First-principles data

r²SCAN predicts that Ti2Mn2CoRhGe2 (No. 115) has a net magnetic moment of 0.00 μB per formula unit. r²SCAN predicts that NaAlSi3O8 (Pc) has a net magnetic moment of 0.00 μB per formula unit.